Computed values

Formula & Space group & Theory & Result \\
\hline
HfMoNi6 & P-6m2 & PET-OMat-S (machine-learned potential) & volume of the conventional unit cell 98.21 Å³; number of formula units Z 1 \\
Rh3TaTi2 & P4/mmm & PBEsol & volume of the conventional unit cell (6 atoms) 88.34 Å³ \\
NaAgC2 & P4/mmm & r2SCAN+rVV10 & volume of the conventional unit cell (4 atoms) 71.61 Å³ \\
AsB4P3 & P-43m & PBEsol & volume of the conventional unit cell (8 atoms) 96.34 Å³ \\
Gd5La3Mg4Ni6 & Cm & r2SCAN & volume of the conventional unit cell 846.0 Å³; number of atoms in the cell 36 \\
AlInSe3 & C2/m & rVV10 & volume of the conventional unit cell (20 atoms) 548.2 Å³; volume per atom 27.41 Å³ \\
Cd3GaSn4Sr2 & P-4m2 & PET-MAD-S 1.6 (machine-learned potential) & volume of the conventional unit cell 280.5 Å³; number of formula units Z 1; volume per atom 28.05 Å³ \\
AlAsIn3P3 & Pmm2 & r2SCAN & volume of the conventional unit cell 199.6 Å³; number of formula units Z 1; volume per atom 24.95 Å³ \\
Al2NbScZr4 & I4/mmm & r2SCAN & volume of the conventional unit cell 324.3 Å³; number of atoms in the cell 16 \\
Ba2GeP4Si & Fddd & r2SCAN & volume of the conventional unit cell 1658 Å³; number of atoms in the cell 64 \\
LuS2 & P21/c & PBEsol & volume of the conventional unit cell (12 atoms) 220.3 Å³ \\
Lu3MgRu2 & P4/mmm & r2SCAN & volume of the conventional unit cell 125.8 Å³; number of formula units Z 1; volume per atom 20.97 Å³ \\
AuCdCsS2 & Cmme & PBEsol & volume of the conventional unit cell 548.8 Å³; number of atoms in the cell 20 \\
Ag2BeSiTe4 & I-4 & SevenNet-l3i5 (machine-learned potential) & volume of the conventional unit cell (Z = 2) 463.9 Å³; volume per atom 28.99 Å³ \\
AuCs3K2Sb2 & R-3m & PBEsol & volume of the conventional unit cell (hexagonal axes) 951.4 Å³; number of formula units Z 3; volume per atom 39.64 Å³ \\
Ti4FeRh & P4/mmm & r2SCAN+rVV10 & volume of the conventional unit cell 87.09 Å³; number of formula units Z 1 \\